Ag6SbNbS8 (P-4m2) by HSE06 → volume of the conventional unit cell 499.9 Å³, number of atoms in the cell 16
NiYIO₆ (P312) by r2SCAN → volume of the conventional unit cell (Z = 1) 110.4 Å³
TiCdTeO₆ (P312) by r2SCAN → volume of the conventional unit cell (9 atoms) 110.9 Å³
MoNbSSe₃ (P3m1) by LDA → unit cell volume 115.8 Å³, number of atoms in the cell 6
ZrYAsSe (R3m) by r2SCAN → cell volume V (hexagonal axes) 268.7 Å³, number of formula units Z 3
Ru₃CoSi₈ (Cmmm) by MACE-MPA-0 (machine-learned potential) (remark: doubtful: it relaxed to a cell whose proportions differ from the given one's by over 8%) → volume of the conventional unit cell (24 atoms) 332.0 Å³, volume per atom 13.83 Å³
CaCo₃P₄O₁₄ (P2₁/c) by r2SCAN+U → cell volume 495.9 Å³, number of atoms in the cell 44, volume per atom 11.27 Å³
PtVTi₂C (P4/mmm) by r2SCAN → unit cell volume 68.05 Å³, number of formula units Z 1, volume per atom 13.61 Å³
MnCuSrGe₂ (C2) by r2SCAN (remark: not the ground state; doubtful) → volume of the conventional unit cell (30 atoms) 585.3 Å³
rock-salt TbSe (Fm3̄m) by TPSS → volume of the conventional unit cell (8 atoms) 197.1 Å³
Cu₅NaBr₁₂ (P1̄) by r2SCAN+rVV10 → unit cell volume (18 atoms) 462.8 Å³
Al₄Ga₂InSc₃Sb₁₀ (C2) by r2SCAN → volume of the unit cell 1272 Å³, number of formula units Z 2, volume per atom 31.80 Å³
Mn₃BaO₄ (R3̄c) by PBE+U → unit-cell volume (hexagonal axes, Z = 6) 716.6 Å³
K2Li2Cd2Se3S (C2) by r2SCAN → volume of the conventional unit cell 507.0 Å³, number of formula units Z 2
Co2Ni2In2BiSb (Pm) by PET-OMat-S (machine-learned potential) → unit cell volume 142.4 Å³, number of formula units Z 1
V₄P₂O (P6̄m2) by r2SCAN → cell volume 90.72 Å³, number of formula units Z 1
SnYCa₂N (P4/mmm) by r2SCAN → unit-cell volume (5 atoms) 112.8 Å³
Al₆Sc₂AsP₃ (Amm2) by PET-OMAD-S (machine-learned potential) (remark: doubtful: it relaxed to a cell whose proportions differ from the given one's by over 8%) → conventional cell volume 403.8 Å³, number of formula units Z 2
GaTaNi₂ (P6₃/mmc) by r2SCAN → cell volume (Z = 2) 106.2 Å³
HgLiPS₄ (I4̄) by r2SCAN → conventional cell volume (Z = 2) 331.0 Å³
stage-1 CsC₈ by r2SCAN → unit cell volume 381.5 Å³, number of formula units Z 3, volume per atom 14.13 Å³
PtGe₂ (P6/mmm) by PBEsol → volume of the conventional unit cell (3 atoms) 49.91 Å³
rock-salt RbH (Fm3̄m) by PBE+D3(BJ) → volume of the conventional unit cell 208.9 Å³, number of atoms in the cell 8
Al₂Co₃Rh₃ (Pm) by PET-OMat-S (machine-learned potential) → volume of the unit cell (Z = 1) 102.7 Å³, volume per atom 12.84 Å³
InLiSeS (P3̄m1) by r2SCAN+rVV10 → unit cell volume (32 atoms) 778.2 Å³, volume per atom 24.32 Å³
rock-salt SiC (Fm-3m) by PET-OMAD-S (machine-learned potential) → cell volume V (Z = 4) 65.78 Å³, volume per atom 8.222 Å³
Sn₂BiNaO₆ (R3) by HSE03+SOC → unit cell volume (hexagonal axes) 388.4 Å³, number of atoms in the cell 30
YV2Ge2 (I4/mmm) by mBEEF → unit cell volume (10 atoms) 172.2 Å³
AuYSi (P6₃/mmc) by PET-OMat-S (machine-learned potential) → unit cell volume (Z = 2) 124.2 Å³
CaSr₂Se₃ (Cmcm) by r2SCAN → unit cell volume 710.2 Å³, number of atoms in the cell 24
Rb₂SiTe₅ (I4/mcm) by r2SCAN → unit cell volume (32 atoms) 1192 Å³
ZnMn₃N (P2₁/m) by r2SCAN → unit cell volume 123.4 Å³, number of formula units Z 2